First-principles data

Compound	Symmetry	Functional	Result
AgCu3	Pmmn	DFT (r2SCAN)	unit-cell volume (Z = 2) 103.7 Å³
Mg4RhNi	I422	MACE-MPA-0 (machine-learned potential)	unit-cell volume (12 atoms) 217.3 Å³
CaO₆PbZr₂	I-42m, #121	SevenNet-l3i5+D3(BJ) (machine-learned potential)	unit-cell volume (20 atoms) 276.2 Å³
Cs₃S₁₁Ta₂	P2₁/c, #14	r2SCAN+rVV10	unit-cell volume 1855 Å³; number of formula units Z 4
MoReS₃Se	P3m1, #156	rev-vdW-DF2	unit-cell volume (Z = 1) 111.1 Å³; volume per atom 18.52 Å³
Pd₄RhY	Cmmm, #65	DFT (r2SCAN)	unit-cell volume 209.4 Å³; number of formula units Z 2; volume per atom 17.45 Å³
D019 MoRh₃	-	TM	unit-cell volume 112.1 Å³; number of atoms in the cell 8
CdCl2-type I₂Ni	-	DFT (r2SCAN)	unit-cell volume (hexagonal axes) 277.7 Å³; number of atoms in the cell 9; volume per atom 30.86 Å³
parkerite-type Bi₂Pd₃Se₂	-	r2SCAN+rVV10	unit-cell volume 610.1 Å³; number of formula units Z 4
Ba2N2Te	C2/m	MS-PBEl	unit-cell volume (10 atoms) 287.3 Å³
hexagonal Be₃N₂	-	hybrid DFT (HSE06)	unit-cell volume 67.20 Å³; number of formula units Z 2
Ta₂W	Fmmm, #69	DFT (PBEsol)	unit-cell volume 202.8 Å³; number of formula units Z 4; volume per atom 16.90 Å³